{"formula": "VSb", "sg": "Pnma", "xc": "r²SCAN", "ΔE_hull [meV per atom]": 10, "cohesive energy [eV/atom]": 3.87, "ρ_calc [g/cm^3]": 6.95, "formation energy E_f calculated with spin–orbit coupling (SOC) [eV/atom]": -0.264}
{"formula": "Li2AcRhH8", "sg": "P-3m1", "xc": "r²SCAN", "ΔE_hull [meV per atom]": 0.0, "cohesive energy [eV/atom]": 3.11, "ρ_calc [g/cm^3]": 4.91, "formation energy E_f calculated with spin–orbit coupling (SOC) [eV/atom]": -0.539}
{"formula": "PbMnTeO6", "sg": "P312", "xc": "r2SCAN+U", "ΔE_hull [meV per atom]": 0.0, "ρ_calc [g/cm^3]": 6.57, "formation energy E_f calculated with spin–orbit coupling (SOC) [eV/atom]": -1.479, "expt.": "PbMnTeO6 (kuranakhite): density 6.71 g/cm³"}
{"formula": "Tl2Np2ZrSe6", "sg": "C2/m", "xc": "r2SCAN+rVV10", "ΔE_hull [meV per atom]": 27, "cohesive energy [eV/atom]": 4.74, "ρ_calc [g/cm^3]": 7.16, "formation energy E_f calculated with spin–orbit coupling (SOC) [eV/atom]": -1.335}